Within r²SCAN, intermetallic Fe₂Ni₉Ga (space group P4/mmm, #123) is found to have a CIELAB lightness L* of 86, a CIELAB a* (+ red, − green) of -1, a CIELAB b* of 4 and a C* value in CIELAB color space of 4.
the cerium osmium silicide CeOsSi₃ (space group I4mm, #107) was studied in r²SCAN, where its CIELAB lightness L* equals 76, its CIELAB a* (+ red, − green) equals -1, its CIELAB b* equals 0.00 and its C* value in CIELAB color space equals 1.
Within r²SCAN, intermetallic HfPd₉In₂ (space group P4/mmm, #123) is found to have a CIELAB lightness L* of 84, a CIELAB a* (+ red, − green) of -7, a CIELAB b* of 1 and a C* value in CIELAB color space of 7.
the indium aluminum oxide InAlO₂ (space group R3̄m, #166) was studied in r²SCAN, where its CIELAB lightness L* equals 63, its CIELAB a* (+ red, − green) equals 2, its CIELAB b* equals -9 and its C* value in CIELAB color space equals 9.
Within r²SCAN, intermetallic Sc₂Mg₂Ni₃ (space group R3̄m, #166) is found to have a CIELAB lightness L* of 77, a CIELAB a* (+ red, − green) of 1, a CIELAB b* of 10 and a C* value in CIELAB color space of 10.
intermetallic Ca₈PdAu₂ (space group C2/m, #12) was studied in r²SCAN, where its CIELAB lightness L* equals 86, its CIELAB a* (+ red, − green) equals -1, its CIELAB b* equals 5 and its C* value in CIELAB color space equals 6.
the lanthanum palladium copper arsenide La₂Pd₄CuAs₃ (space group P4̄m2, #115) was studied in r²SCAN, where its CIELAB lightness L* equals 72, its CIELAB a* (+ red, − green) equals -1, its CIELAB b* equals 1 and its C* value in CIELAB color space equals 1.
the vanadium molybdenum boride VMo₅B₄ (space group P4/m, #83) was studied in r²SCAN, where its CIELAB lightness L* equals 79, its CIELAB a* (+ red, − green) equals 2, its CIELAB b* equals 3 and its C* value in CIELAB color space equals 3.
the gold tin antimonide Au₄SnSb (space group P1, #1) was studied in r²SCAN, where its CIELAB lightness L* equals 86, its CIELAB a* (+ red, − green) equals 0.00, its CIELAB b* equals -1 and its C* value in CIELAB color space equals 1.
Within r²SCAN, intermetallic SrAgZnGa₂ (space group I4̄m2, #119) is found to have a CIELAB lightness L* of 80, a CIELAB a* (+ red, − green) of -1, a CIELAB b* of 4 and a C* value in CIELAB color space of 4.
the lanthanum nickel silicide La₂Ni₃Si₂ (space group P2₁/c, #14) was studied in r²SCAN, where its CIELAB lightness L* equals 77, its CIELAB a* (+ red, − green) equals -1, its CIELAB b* equals 4 and its C* value in CIELAB color space equals 4.
intermetallic LaTiIr₂Ga (space group I4̄m2, #119) was studied in r²SCAN, where its CIELAB lightness L* equals 77, its CIELAB a* (+ red, − green) equals -3, its CIELAB b* equals 0.00 and its C* value in CIELAB color space equals 3.
Within r²SCAN, Hf3Co2Ir (space group P4/mmm) is found to have a CIELAB lightness L* of 71, a CIELAB a* (+ red, − green) of 1, a CIELAB b* of -4 and a C* value in CIELAB color space of 4.
Mg6ZnSn (space group P4/mmm) was studied in r²SCAN, where its CIELAB lightness L* equals 91, its CIELAB a* (+ red, − green) equals -1, its CIELAB b* equals 0.00 and its C* value in CIELAB color space equals 1.
Within r²SCAN, intermetallic PdAg₄Au₅ (space group P4/mmm, #123) is found to have a CIELAB lightness L* of 87, a CIELAB a* (+ red, − green) of -2, a CIELAB b* of 21 and a C* value in CIELAB color space of 21.
intermetallic Ca₅Pt₂Ga (space group I4/mcm, #140) was studied in r²SCAN, where its CIELAB lightness L* equals 80, its CIELAB a* (+ red, − green) equals 1, its CIELAB b* equals 2 and its C* value in CIELAB color space equals 3.
Within r²SCAN, intermetallic Sc₂Ru₃Ir (space group P6₃/mmc, #194) is found to have a CIELAB lightness L* of 84, a CIELAB a* (+ red, − green) of 0.00, a CIELAB b* of 3 and a C* value in CIELAB color space of 3.
the titanium zinc carbide Ti₃ZnC₂ (space group P6₃/mmc, #194) was studied in r²SCAN, where its CIELAB lightness L* equals 70, its CIELAB a* (+ red, − green) equals 2, its CIELAB b* equals -8 and its C* value in CIELAB color space equals 9.
BaAg3 (space group Pnma) was studied in r²SCAN, where its CIELAB lightness L* equals 81, its CIELAB a* (+ red, − green) equals 0.00, its CIELAB b* equals 3 and its C* value in CIELAB color space equals 3.
the lanthanum platinum gallium silicide LaPt₂GaSi (space group P4/nmm, #129) was studied in r²SCAN, where its CIELAB lightness L* equals 75, its CIELAB a* (+ red, − green) equals 3, its CIELAB b* equals 6 and its C* value in CIELAB color space equals 7.
intermetallic La₂NiRu (space group P2₁/m, #11) was studied in r²SCAN, where its CIELAB lightness L* equals 82, its CIELAB a* (+ red, − green) equals 0.00, its CIELAB b* equals 2 and its C* value in CIELAB color space equals 2.
Within r²SCAN, LiIrGa2 (space group Fm-3m) is found to have a CIELAB lightness L* of 70, a CIELAB a* (+ red, − green) of 12, a CIELAB b* of -2 and a C* value in CIELAB color space of 12.
Within r²SCAN, intermetallic Y₃Ru₂Zn₄ (space group C2/m, #12) is found to have a CIELAB lightness L* of 80, a CIELAB a* (+ red, − green) of 0.00, a CIELAB b* of 1 and a C* value in CIELAB color space of 1.
Within r²SCAN, Nb2RuSi2 (space group P4/mbm) is found to have a CIELAB lightness L* of 77, a CIELAB a* (+ red, − green) of 1, a CIELAB b* of -2 and a C* value in CIELAB color space of 2.